Computed values

With r2SCAN+SOC, we obtain for BaCuGa3 (I4mm) a conventional cell volume (10 atoms) of 212.7 Å³ and a volume per atom of 21.27 Å³.

Calculations on BaSc2Si2O8 (R-3) with r²SCAN yield a conventional cell volume (hexagonal axes, Z = 3) of 519.5 Å³.

With r2SCAN+rVV10, we obtain for PrMgPb6 (Fm-3m) a conventional cell volume (Z = 4) of 925.1 Å³.

Calculations on WCrNi6 (Pmm2) with PBEsol yield a conventional cell volume (8 atoms) of 88.37 Å³.

With PBEsol, we obtain for CuAu (P6/mmm) a conventional cell volume of 96.34 Å³, a number of formula units Z of 3 and a volume per atom of 16.06 Å³.

With r²SCAN, we obtain for LuUIr2 (Fm-3m) a conventional cell volume (Z = 4) of 312.0 Å³.

Calculations on gamma-VH2 (Fm-3m) with PBE yield a conventional cell volume (12 atoms) of 74.66 Å³ and a volume per atom of 6.221 Å³.

Calculations on V4Cu2CN (P-3m1) with PBEsol yield a conventional cell volume of 88.21 Å³, a number of formula units Z of 1 and a volume per atom of 11.03 Å³.

Calculations on PbAl2ZrO6 (P-3m1) with MACE-MPA-0 (machine-learned potential) yield a conventional cell volume of 124.7 Å³, a number of atoms in the cell of 10 and a volume per atom of 12.47 Å³.

Calculations on TaPt5 (C2/m) with LDA yield a conventional cell volume (12 atoms) of 179.6 Å³.

Calculations on LaTiO2S (P4/mmm) with PET-OMat-S (machine-learned potential) yield a conventional cell volume of 76.88 Å³, a number of formula units Z of 1 and a volume per atom of 15.38 Å³.

Calculations on KYI3 (P63/m) with r2SCAN+rVV10 yield a conventional cell volume of 401.2 Å³ and a number of atoms in the cell of 10.

Calculations on Ag2ScGaSSe3 (P1) with HSE06 yield a conventional cell volume of 205.0 Å³ and a number of formula units Z of 1.

With PBE0, we obtain for HfSn5Se12 (C2) (remark: doubtful: it relaxed to a cell whose proportions differ from the given one's by over 8%) a conventional cell volume of 1344 Å³ and a number of atoms in the cell of 36.

Calculations on ErAgTe2 (P-421m) with PBEsol yield a conventional cell volume of 226.2 Å³ and a number of formula units Z of 2.

Calculations on PbZnS2 (P3m1) with r²SCAN yield a conventional cell volume of 104.8 Å³ and a number of atoms in the cell of 4.

Calculations on WNi3 (P63/mmc) with PET-OMat-S (machine-learned potential) yield a conventional cell volume (8 atoms) of 95.19 Å³.

Calculations on ScTiO3 (Cc) with r2SCAN+U yield a conventional cell volume of 224.6 Å³ and a number of atoms in the cell of 20.

With r2SCAN+rVV10, we obtain for K3NaAu2As2 (P21/m) a conventional cell volume of 433.0 Å³ and a number of atoms in the cell of 16.

With r2SCAN+U, we obtain for NiCoO3 (R3) a conventional cell volume (hexagonal axes) of 264.9 Å³ and a number of formula units Z of 6.

With r2SCANh, we obtain for ScAu2 (I4/mmm) a conventional cell volume of 109.3 Å³ and a number of atoms in the cell of 6.

Calculations on RuHCl5 (C2/c) with r2SCAN+rVV10 yield a conventional cell volume (Z = 4) of 587.7 Å³.

With PET-OMat-S (machine-learned potential), we obtain for W2Ti4C5Si (P3m1) a conventional cell volume of 136.7 Å³ and a number of atoms in the cell of 12.

With PBE, we obtain for Cr10BSi6 (P-31m) a conventional cell volume (17 atoms) of 196.0 Å³.